Simulation summary

AuCo2Sn2 (space group No. 51), cell parameters taken from CuCo2Sn2 | PBEsol+DMFT | electronic heat capacity coefficient γ 12.745 mJ/(mol K²)
TiVCr4 (space group No. 216) | PBEsol+DMFT | electronic heat capacity coefficient γ 11.382 mJ/(mol K²)
Cu3Au-type TiIr3 | PBEsol+DMFT | electronic heat capacity coefficient γ 7.016 mJ/(mol K²)
NbIr2Cu (space group No. 123) | PBEsol+DMFT | electronic heat capacity coefficient γ 2.364 mJ/(mol K²)
FeRhSe2 (space group No. 115), sheet, 3L | PBEsol+DMFT | electronic heat capacity coefficient γ 5.488 mJ/(mol K²)
Ti3Ga2 (space group No. 166) | PBEsol+DMFT | electronic heat capacity coefficient γ 20.105 mJ/(mol K²)
Ti2VW3 (space group No. 123) | PBEsol+DMFT | electronic heat capacity coefficient γ 23.394 mJ/(mol K²)
GdPdAl (space group P-62m), (10-10) surface, 12.4 Å film | PBEsol+DMFT | electronic heat capacity coefficient γ 5.067 mJ/(mol K²)
V3S2 (space group No. 139) | PBEsol+DMFT | electronic heat capacity coefficient γ 8.700 mJ/(mol K²)
ordered Pd4Te0.5Se0.5 (space group No. 5), +1% (001) biaxial strain | PBEsol+DMFT | electronic heat capacity coefficient γ 8.045 mJ/(mol K²)
χ-WCo3, -3% (10-10) biaxial strain | PBEsol+DMFT | electronic heat capacity coefficient γ 16.956 mJ/(mol K²)
NiHf (space group No. 11) | PBEsol+DMFT | electronic heat capacity coefficient γ 3.004 mJ/(mol K²)
ordered Ta0.5Nb0.5As (space group No. 44) | PBEsol+DMFT | electronic heat capacity coefficient γ 0.256 mJ/(mol K²)
Hf3NbC2N2 (space group P-6m2), on the lattice of Hf3ZrC2N2 | PBEsol+DMFT | electronic heat capacity coefficient γ 4.864 mJ/(mol K²)
VRuFe2 (space group No. 123) | PBEsol+DMFT | electronic heat capacity coefficient γ 29.876 mJ/(mol K²)
Ag2CuInS4 (space group No. 121), -0.8% (001) biaxial strain | PBEsol+DMFT | electronic heat capacity coefficient γ 16.128 mJ/(mol K²)
Hf3Zr3PdSb2 (space group P-62m), +1.5% biaxial strain in the (0001) plane | PBEsol+DMFT | electronic heat capacity coefficient γ 12.249 mJ/(mol K²)
Nb2CuAl3 (space group No. 194) | PBEsol+DMFT | electronic heat capacity coefficient γ 5.238 mJ/(mol K²)
Pd3Te8 (space group No. 148) | PBEsol+DMFT | electronic heat capacity coefficient γ 13.41 mJ/(mol K²)
MgPd5Cd2 (space group No. 139) | PBEsol+DMFT | electronic heat capacity coefficient γ 3.552 mJ/(mol K²)
Ti4N3O (space group No. 65), cell parameters taken from Zr4N3O | PBEsol+DMFT | electronic heat capacity coefficient γ 13.224 mJ/(mol K²)
Ba2PdNiSb2 (space group No. 187), +1.2% (0001) biaxial strain | PBEsol+DMFT | electronic heat capacity coefficient γ 48.660 mJ/(mol K²)
V2PdAuS4 (space group No. 164) | PBEsol+DMFT | electronic heat capacity coefficient γ 11.896 mJ/(mol K²)
Ti2FeIr2CuGa2 (space group No. 115) | PBEsol+DMFT | electronic heat capacity coefficient γ 20.264 mJ/(mol K²)